Crystal	Space group	Theory	Remark	Result
K3Ta2BiO9	P-3m1	PBEsol	-	volume of the unit cell (15 atoms) 198.1 Å³
As1 Cd1	P4$_{2}$/mnm	r2SCAN	-	volume of the unit cell 214.1 Å³; number of atoms in the cell 8
P2 Sb1 Se6 Tl1	P$\bar{3}$1c	r2SCAN+rVV10	-	volume of the unit cell (20 atoms) 560.6 Å³
monoclinic As$_{2}$Se$_{3}$	-	r2SCAN+rVV10	-	volume of the unit cell 523.0 Å³; number of formula units Z 4
Al1 Co2 Ge2	P$\bar{3}$m1	HSE12s+SOC	-	volume of the unit cell 64.09 Å³; number of formula units Z 1
Pd3 Sb4 Sc1 Sr2	P$\bar{4}$m2	r2SCAN	-	volume of the unit cell (10 atoms) 245.2 Å³
Co1 Ni1 Si4	Fd$\bar{3}$m	r2SCAN	-	volume of the unit cell (Z = 16) 1211 Å³
B2 C1 Ni2 Th1	I4/mmm	r2SCAN	-	volume of the unit cell 137.3 Å³; number of atoms in the cell 12
In1 Sc1 Sr1	P4/nmm	LDA	-	volume of the unit cell (Z = 2) 178.3 Å³; volume per atom 29.71 Å³
MgMnSe2	P4/mmm	MACE-MPA-0 (machine-learned potential)	not the ground state	volume of the unit cell (12 atoms) 246.7 Å³; volume per atom 20.56 Å³
C1 Nb2 Se2	P$\bar{3}$m1	rVV10	-	volume of the unit cell (Z = 1) 89.28 Å³; volume per atom 17.86 Å³
O4 Si1 Zn2	R$\bar{3}$	r2SCANh	-	volume of the unit cell (hexagonal axes) 1555 Å³; number of atoms in the cell 126; volume per atom 12.34 Å³